When MnTiTe4 (P2/m) is calculated with r2SCAN+rVV10, the exfoliation energy is 20.5 meV/Å², the exfoliation energy is 85 meV/atom, the exfoliation energy from a better stacking is 21.8 meV/Å², the layer states at Fermi level is 0.43 per eV per atom and the layer work function is 5.04 eV. When NiPt2F11 (Ibam) is calculated with r2SCAN+U+rVV10, the exfoliation energy is 11.3 meV/Å², the exfoliation energy is 33 meV/atom, the exfoliation energy without relaxing the layer is 47.4 meV/Å² and the layer work function is 8.83 eV. When NaSCN·2H2O (P-1) is calculated with r2SCAN+rVV10, the exfoliation energy is 23.8 meV/Å², the exfoliation energy is 49 meV/atom, the layer ionisation energy is 6.09 eV and the layer electron affinity is 1.38 eV. We ran r2SCAN+rVV10 on LaSbS2Br2 (P2_1/c) and found that its exfoliation energy is 20.6 meV/Å², its exfoliation energy is 70 meV/atom and its layer ionisation energy is 6.06 eV. We ran optB86b-vdW on BiSbTeSe2 (R3m) and found that its exfoliation energy is 24.6 meV/Å². We ran r2SCAN+rVV10 on NiPtBi (P-3m1) and found that its exfoliation energy is 40.9 meV/Å², its exfoliation energy is 96 meV/atom, its layer states at Fermi level is 0.46 per eV per atom, its layer work function is 3.92 eV and its layer net moment is 0.31 μB per formula unit. When C14H18CuMo4N10O13 (P-1) is calculated with r2SCAN+rVV10, the exfoliation energy is 34.6 meV/Å², the exfoliation energy is 35 meV/atom, the layer ionisation energy is 5.11 eV and the layer electron affinity is 3.56 eV. We ran r2SCAN+rVV10 on Eu(SH)Br (P63mc) and found that its exfoliation energy is 15.1 meV/Å², its exfoliation energy is 68 meV/atom, its exfoliation energy without relaxing the layer is 19.7 meV/Å² and its layer step in vacuum level is 1.64 eV.